We ran PBE on GdZnSi (P-6m2, hexagonal) and found that its conventional cell volume is 60.69 Å³ and its number of atoms in the cell is 3.
We ran r2SCAN+rVV10 on ScGeSe3 (Cmc21, orthorhombic) and found that its conventional cell volume is 478.8 Å³ and its number of formula units Z is 4.
When Al5Ga7C3 (P1) is calculated with SevenNet-l3i5 (machine-learned potential), the conventional cell volume is 292.1 Å³ and the number of atoms in the cell is 15.
When Nb2Pd3Pt3 (C222, orthorhombic) is calculated with BEEF-vdW, the conventional cell volume is 255.9 Å³ and the number of atoms in the cell is 16.
We ran PET-OMAD-S (machine-learned potential) on 2H-Ag and found that its conventional cell volume (2 atoms) is 33.28 Å³.
When Ca2LaNi2 (C2/c) is calculated with r2SCAN, the conventional cell volume (Z = 4) is 516.0 Å³.
When Mg2Au (P4/nmm) is calculated with r2SCAN, the conventional cell volume (6 atoms) is 118.5 Å³.
We ran PET-OMAD-S (machine-learned potential) on Cs2Cd2Cl3Br3 (P-6m2, hexagonal) and found that its conventional cell volume is 319.4 Å³ and its number of formula units Z is 1.
We ran PBE on InN (F-43m, cubic) and found that its conventional cell volume is 128.9 Å³ and its number of formula units Z is 4.
When LiLa2CuO2Te2 (P-4m2, tetragonal) is calculated with r2SCAN, the conventional cell volume (Z = 1) is 167.2 Å³.
When ZrTi2GeO8 (Cmmm, orthorhombic) is calculated with r2SCAN, the conventional cell volume (Z = 2) is 258.3 Å³.
When Li4OBr2 (I4/mmm, tetragonal) is calculated with PBEsol, the conventional cell volume is 205.3 Å³ and the number of formula units Z is 2.
We ran r2SCAN on NaSrBiF6 (P-3, trigonal) and found that its conventional cell volume (18 atoms) is 245.7 Å³ and its volume per atom is 13.65 Å³.
We ran PBEsol on Ca3PtPd8 (R-3m, rhombohedral) and found that its conventional cell volume (hexagonal axes, 36 atoms) is 642.5 Å³.
We ran PBE on ZnSeO4 (Cmcm, orthorhombic) and found that its conventional cell volume is 310.7 Å³ and its number of formula units Z is 4.
When Cs4SSe (P4/mmm, tetragonal) is calculated with MS-B86bl, the conventional cell volume is 306.8 Å³, the number of formula units Z is 1 and the volume per atom is 51.14 Å³.
We ran rSCAN on NbRhCo2 (P4/mmm, tetragonal) and found that its conventional cell volume (4 atoms) is 50.56 Å³.
We ran PBE on BAlN2 (P-6m2) and found that its conventional cell volume is 40.89 Å³ and its number of formula units Z is 1.
When HfNb3Se2 (P4mm, tetragonal) is calculated with r2SCAN+rVV10, the conventional cell volume is 117.4 Å³ and the number of formula units Z is 1.
When TiPt2Cu (I4/mmm) is calculated with HSE06, the conventional cell volume is 113.5 Å³ and the number of atoms in the cell is 8.
When Na3SI (Pm-3m, cubic) is calculated with r2SCAN+D4, the conventional cell volume is 145.8 Å³ and the number of atoms in the cell is 5.
We ran rigid-ion Morse (force field) on GeSi3O8 (C2/m, monoclinic) and found that its conventional cell volume is 206.6 Å³, its number of atoms in the cell is 24 and its volume per atom is 8.610 Å³.
We ran PET-OMat-S (machine-learned potential) on Mn3Co4Si (I4/mmm) and found that its conventional cell volume (Z = 2) is 181.7 Å³ and its volume per atom is 11.36 Å³.
We ran r2SCAN on YSc2O4 (Pnma, orthorhombic) and found that its conventional cell volume (28 atoms) is 323.7 Å³.